- K2NaLiTeSe [I212121]: PET-OMat-S (machine-learned potential) unit cell volume 733.9 Å³, number of atoms in the cell 24
- Zn5HgTe6 [P3m1]: LDA unit cell volume (12 atoms) 332.1 Å³
- CrZrCN [R3m]: SevenNet-0 (machine-learned potential) (remark: not the ground state) unit cell volume (hexagonal axes) 128.0 Å³, number of atoms in the cell 12
- SrBiSe2F [P4/nmm]: HSE06+D3 unit cell volume (Z = 2) 249.3 Å³
- Ba2OTe [P4/nmm]: r2SCAN+rVV10 unit cell volume 253.6 Å³, number of atoms in the cell 8
- GaBAs2 [R3m]: PET-OMAD-S (machine-learned potential) unit cell volume (hexagonal axes) 215.6 Å³, number of formula units Z 3, volume per atom 17.97 Å³
- Bi2Te3 [Pnma]: HSE06+D3 unit cell volume 695.9 Å³, number of formula units Z 4
- CdI2-type SnSe2: PBE+D3(BJ) unit cell volume 76.52 Å³, number of formula units Z 1
- Mg4IrAgSn2 [P-6m2]: PET-OMAD-S (machine-learned potential) unit cell volume (Z = 1) 159.3 Å³
- Sr2IrCu3Sn4 [P-4m2]: r2SCAN unit cell volume (Z = 1) 222.1 Å³
- Ti2Pt3 [Cmcm]: r2SCAN unit cell volume (Z = 4) 312.5 Å³
- Ti2TaCo3 [Imma]: EAM (force field) unit cell volume 338.4 Å³, number of formula units Z 4